SnTe5Zn4 (I4/mmm, tetragonal) was studied in HSE06 hybrid DFT, where its cell volume V (20 atoms) equals 506.4 Å³. Within DFT-LDA, IrNiW2 (P4/mmm, tetragonal) is found to have a volume of the conventional unit cell of 54.30 Å³ and a number of atoms in the cell of 4. CuFeS2 (P-4m2, tetragonal) was studied in WC (remark: doubtful), where its volume of the unit cell equals 64.14 Å³ and its number of atoms in the cell equals 4. NiS2O7 (P21) was studied in GGA-PBE, where its cell volume V (Z = 2) equals 270.4 Å³.